Task: estimate the r2SCAN meta-GGA result for Ca3Ni6Sb4As2 (Immm).
Answer: average atomic basin volume of calcium from Bader analysis 14.1 Å³, average atomic basin volume of nickel from Bader analysis 14.9 Å³, average atomic basin volume of antimony from Bader analysis 27.4 Å³ and average atomic basin volume of arsenic from Bader analysis 20.8 Å³

Q: What does r2SCAN meta-GGA give for Ba3Ag4In4 (Immm)?
A: The average atomic basin volume of barium from Bader analysis is 29.6 Å³, the average atomic basin volume of silver from Bader analysis is 29.7 Å³ and the average atomic basin volume of indium from Bader analysis is 30.5 Å³.

Q: What does r2SCAN meta-GGA give for YHf3Ru4 (R-3m)?
A: The average atomic basin volume of yttrium from Bader analysis is 13.1 Å³, the average atomic basin volume of hafnium from Bader analysis is 13.3 Å³ and the average atomic basin volume of ruthenium from Bader analysis is 21.7 Å³.

Q: What does r2SCAN meta-GGA give for Y4Cu3Al (Pmm2)?
A: The average atomic basin volume of yttrium from Bader analysis is 18.3 Å³, the average atomic basin volume of copper from Bader analysis is 26.2 Å³ and the average atomic basin volume of aluminum from Bader analysis is 27.9 Å³.

Q: What does r2SCAN+rVV10 give for CsGdZnTeSe2 (Cmcm)?
A: The average atomic basin volume of cesium from Bader analysis is 39.7 Å³, the average atomic basin volume of gadolinium from Bader analysis is 17.7 Å³, the average atomic basin volume of zinc from Bader analysis is 15.1 Å³, the average atomic basin volume of tellurium from Bader analysis is 43.7 Å³ and the average atomic basin volume of selenium from Bader analysis is 39.8 Å³.

Q: What does r2SCAN meta-GGA give for Y6NiRu5 (Cmmm)?
A: The average atomic basin volume of yttrium from Bader analysis is 14.5 Å³, the average atomic basin volume of nickel from Bader analysis is 21.0 Å³ and the average atomic basin volume of ruthenium from Bader analysis is 25.1 Å³.

Q: What does r2SCAN+U give for Cr2VO5 (I41/amd)?
A: The average atomic basin volume of chromium from Bader analysis is 8.3 Å³, the average atomic basin volume of vanadium from Bader analysis is 8.2 Å³ and the average atomic basin volume of oxygen from Bader analysis is 14.0 Å³.

Task: estimate the r2SCAN meta-GGA result for Bi2O3 (bismuth oxide) (P63mc).
Answer: average atomic basin volume of bismuth from Bader analysis 18.1 Å³ and average atomic basin volume of oxygen from Bader analysis 13.4 Å³

Task: estimate the r2SCAN+rVV10 result for CH8BN (Pnma).
Answer: average atomic basin volume of carbon from Bader analysis 9.7 Å³, average atomic basin volume of hydrogen from Bader analysis 7.4 Å³, average atomic basin volume of boron from Bader analysis 3.0 Å³ and average atomic basin volume of nitrogen from Bader analysis 11.8 Å³

Task: estimate the r2SCAN meta-GGA result for Ca3Hf2NbN6 (C2/m).
Answer: average atomic basin volume of calcium from Bader analysis 11.4 Å³, average atomic basin volume of hafnium from Bader analysis 10.8 Å³, average atomic basin volume of niobium from Bader analysis 10.6 Å³ and average atomic basin volume of nitrogen from Bader analysis 14.2 Å³

Task: estimate the r2SCAN+U result for LaTi3O7 (P21/m).
Answer: average atomic basin volume of lanthanum from Bader analysis 18.6 Å³, average atomic basin volume of titanium from Bader analysis 7.2 Å³ and average atomic basin volume of oxygen from Bader analysis 13.1 Å³

Task: estimate the r2SCAN meta-GGA result for CsZnH3 (P21/c).
Answer: average atomic basin volume of cesium from Bader analysis 40.4 Å³, average atomic basin volume of zinc from Bader analysis 17.3 Å³ and average atomic basin volume of hydrogen from Bader analysis 13.4 Å³

Q: What does r2SCAN+rVV10 give for C9H16O4 (P-1)?
A: The average atomic basin volume of carbon from Bader analysis is 7.6 Å³, the average atomic basin volume of hydrogen from Bader analysis is 5.5 Å³ and the average atomic basin volume of oxygen from Bader analysis is 17.6 Å³.

Q: What does r2SCAN meta-GGA give for MnFe3Rh4 (P4/mmm)?
A: The average atomic basin volume of manganese from Bader analysis is 10.3 Å³, the average atomic basin volume of iron from Bader analysis is 10.4 Å³ and the average atomic basin volume of rhodium from Bader analysis is 16.9 Å³.

Task: estimate the r2SCAN meta-GGA result for ZrCo2Ga3 (Cmcm).
Answer: average atomic basin volume of zirconium from Bader analysis 15.2 Å³, average atomic basin volume of cobalt from Bader analysis 13.6 Å³ and average atomic basin volume of gallium from Bader analysis 15.1 Å³

Q: What does r2SCAN meta-GGA give for MoAs2 (molybdenum diarsenide) (C2/m)?
A: The average atomic basin volume of molybdenum from Bader analysis is 14.2 Å³ and the average atomic basin volume of arsenic from Bader analysis is 18.3 Å³.

Q: What does r2SCAN meta-GGA give for V2CrNi9 (P4/mmm)?
A: The average atomic basin volume of vanadium from Bader analysis is 9.0 Å³, the average atomic basin volume of chromium from Bader analysis is 10.0 Å³ and the average atomic basin volume of nickel from Bader analysis is 11.5 Å³.

Task: estimate the r2SCAN+rVV10 result for C14H12Br2O2 (P-1).
Answer: average atomic basin volume of carbon from Bader analysis 9.4 Å³, average atomic basin volume of hydrogen from Bader analysis 6.4 Å³, average atomic basin volume of oxygen from Bader analysis 15.1 Å³ and average atomic basin volume of bromine from Bader analysis 34.5 Å³

Task: estimate the r2SCAN+rVV10 result for C10H11Br2CuNO5S (P-1).
Answer: average atomic basin volume of nitrogen from Bader analysis 12.9 Å³, average atomic basin volume of hydrogen from Bader analysis 5.7 Å³, average atomic basin volume of copper from Bader analysis 10.9 Å³, average atomic basin volume of carbon from Bader analysis 9.1 Å³, average atomic basin volume of oxygen from Bader analysis 15.2 Å³ and average atomic basin volume of sulfur from Bader analysis 5.1 Å³

Task: estimate the r2SCAN meta-GGA result for CaZrGe2O7 (C2).
Answer: average atomic basin volume of calcium from Bader analysis 12.3 Å³, average atomic basin volume of zirconium from Bader analysis 10.4 Å³, average atomic basin volume of germanium from Bader analysis 7.7 Å³ and average atomic basin volume of oxygen from Bader analysis 15.7 Å³

Q: What does r2SCAN meta-GGA give for Fe4Pd7Pt (P-1)?
A: The average atomic basin volume of iron from Bader analysis is 11.1 Å³, the average atomic basin volume of palladium from Bader analysis is 15.6 Å³ and the average atomic basin volume of platinum from Bader analysis is 17.2 Å³.

Task: estimate the r2SCAN meta-GGA result for FeCoGeSi (P21).
Answer: average atomic basin volume of iron from Bader analysis 10.8 Å³, average atomic basin volume of cobalt from Bader analysis 11.1 Å³, average atomic basin volume of germanium from Bader analysis 12.7 Å³ and average atomic basin volume of silicon from Bader analysis 11.4 Å³

Q: What does r2SCAN meta-GGA give for TlBa2NpO6 (C2/m)?
A: The average atomic basin volume of thallium from Bader analysis is 26.3 Å³, the average atomic basin volume of barium from Bader analysis is 25.6 Å³, the average atomic basin volume of neptunium from Bader analysis is 13.1 Å³ and the average atomic basin volume of oxygen from Bader analysis is 15.5 Å³.

Task: estimate the r2SCAN+rVV10 result for C7H8CuIN2O (P-1).
Answer: average atomic basin volume of nitrogen from Bader analysis 12.4 Å³, average atomic basin volume of hydrogen from Bader analysis 5.6 Å³, average atomic basin volume of copper from Bader analysis 13.8 Å³, average atomic basin volume of carbon from Bader analysis 9.7 Å³, average atomic basin volume of oxygen from Bader analysis 15.9 Å³ and average atomic basin volume of iodine from Bader analysis 45.5 Å³